Simulation summary

SrB$_{2}$PtO$_{6}$ in R-3, rhombohedral, +1% (11-20) biaxial strain; HSE06+BSE; energy of the lowest bright exciton: 3.555 eV